{"formula": "Br1 Cl4 I1 Te1 Tl2", "sg": "I4, tetragonal", "xc": "PET-OMat-S (machine-learned potential)", "volume of the conventional unit cell [Å³]": 629.6, "number of formula units Z": 2}
{"formula": "Cs2CuAlCl6", "sg": "Fm-3m", "xc": "PET-MAD-S 1.6 (machine-learned potential)", "volume of the unit cell (40 atoms) [Å³]": 991.8}
{"formula": "Al2 Mo4 Nb1 Pt1", "sg": "Pm, monoclinic", "xc": "mBEEF", "unit-cell volume (8 atoms) [Å³]": 121.5, "volume per atom [Å³]": 15.19}
{"formula": "Ag1 Ca1 F4", "sg": "I4/mcm, tetragonal", "xc": "r2SCAN", "unit cell volume [Å³]": 329.1, "number of formula units Z": 4, "volume per atom [Å³]": 13.71}